DFT results

MoSeTe/tungsten sulfoselenide vdW heterojunction by HSE06 with r2SCAN's spin-orbit shift => calculated band gap of the bottom layer 1.90 eV, calculated band gap of the top layer 1.59 eV
bismuth telluride/tin disulfide vdW heterojunction by HSE06 with r2SCAN's spin-orbit shift => calculated band gap of the bottom layer 2.46 eV
molybdenum sulfide selenide/PtTeS vdW heterojunction by HSE06 with r2SCAN's spin-orbit shift => calculated band gap of the bottom layer 1.23 eV, calculated band gap of the top layer 1.94 eV
LaOCl on PbFI by HSE06 with r2SCAN's spin-orbit shift => calculated band gap of the bottom layer 2.77 eV, calculated band gap of the top layer 5.90 eV